Q: What does r2SCAN+rVV10 give for SiHTe (space group C2/m)?
A: The zz component of the Te electric-field-gradient tensor in its principal axis system is -59.1 ×10²¹ V/m² and the EFG asymmetry (Te) is 0.45.

Task: estimate the r2SCAN meta-GGA result for Y2ScCrS6 (space group P2_1/c).
Answer: zz component of the Y electric-field-gradient tensor in its principal axis system -6.48 ×10²¹ V/m², EFG asymmetry (Y) 0.49, zz component of the Sc electric-field-gradient tensor in its principal axis system 1.22 ×10²¹ V/m², EFG asymmetry (Sc) 0.43, Sc NQCC (absolute value) 6.50 MHz and Sc NQR frequency ν_NQR (highest line) 1.37 MHz

Task: estimate the r2SCAN meta-GGA result for La3Mg2Pd3In (space group Amm2).
Answer: zz component of the Mg electric-field-gradient tensor in its principal axis system 0.79 ×10²¹ V/m², EFG asymmetry (Mg) 0.12, Mg NQCC (absolute value) 3.80 MHz, Mg NQR frequency ν_NQR (highest line) 1.14 MHz, zz component of the In electric-field-gradient tensor in its principal axis system 2.39 ×10²¹ V/m² and EFG asymmetry (In) 0.01

Task: estimate the r2SCAN meta-GGA result for CaLaAg4 (space group F-43m).
Answer: zz component of the Ca electric-field-gradient tensor in its principal axis system 0.00 ×10²¹ V/m², zz component of the La electric-field-gradient tensor in its principal axis system 0.00 ×10²¹ V/m², zz component of the Ag electric-field-gradient tensor in its principal axis system -5.16 ×10²¹ V/m² and EFG asymmetry (Ag) 0.00

Q: What does r2SCAN meta-GGA give for ZrNiH3 (space group Cmcm)?
A: The zz component of the Zr electric-field-gradient tensor in its principal axis system is 3.33 ×10²¹ V/m², the EFG asymmetry (Zr) is 0.77, the Zr NQCC (absolute value) is 14.2 MHz, the Zr NQR frequency ν_NQR (highest line) is 3.89 MHz, the zz component of the Ni electric-field-gradient tensor in its principal axis system is 2.06 ×10²¹ V/m² and the EFG asymmetry (Ni) is 0.13.

Task: estimate the r2SCAN meta-GGA result for grossite (calcium dialuminate).
Answer: zz component of the Ca electric-field-gradient tensor in its principal axis system -2.85 ×10²¹ V/m², EFG asymmetry (Ca) 0.19, Ca NQCC (absolute value) 2.81 MHz and Ca NQR frequency ν_NQR (highest line) 0.601 MHz

Task: estimate the r2SCAN meta-GGA result for HfTiRh (space group P4/nmm).
Answer: zz component of the Hf electric-field-gradient tensor in its principal axis system 5.24 ×10²¹ V/m², EFG asymmetry (Hf) 0.00, Hf NQCC (absolute value) 427 MHz, Hf NQR frequency ν_NQR (highest line) 91.5 MHz, zz component of the Ti electric-field-gradient tensor in its principal axis system 0.83 ×10²¹ V/m² and EFG asymmetry (Ti) 0.00

Task: estimate the r2SCAN meta-GGA result for AgVF6 (space group C2/m).
Answer: zz component of the Ag electric-field-gradient tensor in its principal axis system 3.75 ×10²¹ V/m², EFG asymmetry (Ag) 0.32, zz component of the V electric-field-gradient tensor in its principal axis system -0.97 ×10²¹ V/m², EFG asymmetry (V) 0.54, V NQCC (absolute value) 1.23 MHz and V NQR frequency ν_NQR (highest line) 0.255 MHz